With r²SCAN+rVV10, we obtain for C15H15Hf (P63/m) an in-plane (ab) electron effective mass of 3.9 m0 and an effective mass of electrons along the crystallographic c axis of 7.7 m0.
With DFT (r2SCAN), we obtain for BiMgTaO5 (Pbca) an effective mass of electrons along the crystallographic c axis of 0.71 m0, a conduction-band effective mass along b of 1.2 m0 and an electron effective mass along a of 1.5 m0.